Compound & Symmetry & Theory & Result \\
\hline
Ba$_{2}$Sr(PO$_{4}$)$_{2}$ & R3m & r2SCAN+rVV10 & unit-cell volume (hexagonal axes) 541.3 Å³; number of formula units Z 3 \\
Pd4AlSi & Pmc21 & DFT (r2SCAN) & unit-cell volume (Z = 2) 171.6 Å³ \\
LuTiO$_{3}$Br & C2/m & DFT (r2SCAN) & unit-cell volume 364.6 Å³; number of formula units Z 4 \\
ZnB2O4 & I-42d, No. 122 & r2SCAN+rVV10 & unit-cell volume 761.0 Å³; number of atoms in the cell 84 \\